hexagonal HfB₂ was studied in DFT-PBEsol, where its unit-cell volume (3 atoms) equals 29.20 Å³.

Within TM, CuGa₂PSeS in C222₁ is found to have a unit cell volume of 478.8 Å³ and a number of atoms in the cell of 24.